First-principles data

1. PbGe3 (P3m1, trigonal): r²SCAN conventional cell volume 214.9 Å³, number of formula units Z 2
2. Nowotny–Juza CdLiP: GGA-PBEsol conventional cell volume 220.8 Å³, number of formula units Z 4
3. 2H-silicon carbide (P6_3mc, hexagonal): AM05 conventional cell volume (4 atoms) 41.31 Å³
4. AcTaO4 (P2/c): r²SCAN+rVV10 conventional cell volume (12 atoms) 175.1 Å³, volume per atom 14.59 Å³